Q: What does r2SCAN+rVV10 give for the (0001) surface of LiTh4Sb2Te3 (R-3m) (another cut)?
A: The surface energy is 0.44 J/m^2.

Task: estimate the r2SCAN result for a (001)-oriented K4Zr6SbTe11 surface (No. 6).
Answer: surface energy 0.27 J/m^2

Task: estimate the r2SCAN+D3(BJ)-ATM result for a (001)-oriented LiNbO3 surface (No. 15) (t_film = 14.7 Å) (remark: doubtful: it includes the strain energy of another functional's geometry).
Answer: surface energy 2.46 J/m^2

Task: estimate the r2SCAN result for a (0001)-oriented NaTi3P4 surface (No. 166).
Answer: surface energy 0.74 J/m^2

Q: What does PBE+D3(BJ) give for a (001)-oriented FeB-type LaSi surface (t_film = 8.9 Å) (remark: doubtful: it includes the strain energy of another functional's geometry)?
A: The surface energy is 1.46 J/m^2.

Task: estimate the WC result for the (11-20) surface of Al2PAs (R3m) (7.9 Å film) (remark: doubtful: it includes the strain energy of another functional's geometry).
Answer: surface energy 0.87 J/m^2

Q: What does PBE give for the (110) surface of B2 CoFe (Pm-3m) (6.0 Å film)?
A: The surface energy is 2.33 J/m^2.

Task: estimate the PBEsol result for a (100)-oriented RuCoSi2 surface (No. 4) (t_film = 4.6 Å).
Answer: surface energy 2.75 J/m^2

Task: estimate the r2SCAN result for the (210) surface of SmPtGe (Pnma).
Answer: surface energy 1.27 J/m^2

Task: estimate the r2SCAN+rVV10 result for a (310)-oriented CsCl-type LiMg surface.
Answer: surface energy 0.81 J/m^2

Q: What does r2SCAN give for a (10-10)-oriented InN surface (t_film = 6.2 Å)?
A: The surface energy is 1.34 J/m^2.

Q: What does r2SCAN give for a (0001)-oriented Ca2Ni4Al9Si5 surface (No. 164) (spin-paired calculation)?
A: The surface energy is 1.08 J/m^2.

Task: estimate the r2SCAN+rVV10 result for a (10-10)-oriented ε-TaN surface (No. 189).
Answer: surface energy 3.63 J/m^2

Q: What does PBE give for the (001) surface of LiMgHf2Ge2 (P-4m2)?
A: The surface energy is 0.99 J/m^2.

Task: estimate the r2SCAN result for the (110) surface of ScPt2Si (Cmcm).
Answer: surface energy 1.82 J/m^2

Task: estimate the r2SCAN result for a (101)-oriented LaScAu surface (No. 62).
Answer: surface energy 0.96 J/m^2